crystal; space group; method; formation enthalpy [eV/atom]
FeNi4Zn3; P4/mmm; DFT (r2SCAN); -0.2